Calculated properties

Crystal  Space group  Case  Theory  Surface electron affinity [eV]
monoclinic AgCdInSe3  Cm  (010)-oriented surface, 10.7 Å thick  HSE06 hybrid DFT  4.28
triclinic Ge3Si13  P1  (12-1)-oriented surface, Ge2Si6 termination above GeSi7, from the bulk band edges  HSE06 hybrid DFT  4.13
rhombohedral Na2ScO6I  R-3  (11-20)-oriented surface, 8.2 Å thick  DFT-LDA  5.83
Ba2ThAg2Se5  C2/m  (100) surface, 19.0 Å film  DFT (PBEsol)  3.35
half-Heusler YNiBi  F-43m  (110)-oriented surface, YNiBi termination above YNiBi, from the bulk band edges  HSE06 hybrid DFT  3.26
hexagonal SrAuP  P63/mmc  (11-20)-oriented surface, 6.5 Å thick  LAK  3.70
rhombohedral BeB12C2  R-3m  (10-14)-oriented surface, Be termination above 3 B, from the bulk band edges  HSE06 hybrid DFT  4.81
orthorhombic Sr2ScAlSe5  Cmc21  (100)-oriented surface, a half-occupied layer of Sr2ScAlSe5 termination above Sr2ScAlSe5, from the bulk band edges  HSE06 hybrid DFT  3.03